Simulation summary

r2SCAN gives rhombohedral CsSr2O6I (space group R3) an orientationally averaged electronic relative permittivity εr,∞ of 3.059, an orientationally averaged refractive index in the long-wavelength limit of 1.749 and a signed birefringence (nε − nω) of -0.042.

r2SCAN gives tetragonal CsNa2SbS4 (space group I-42m) an orientationally averaged electronic relative permittivity εr,∞ of 3.564, an orientationally averaged refractive index in the long-wavelength limit of 1.888 and a signed birefringence (nε − nω) of 0.013.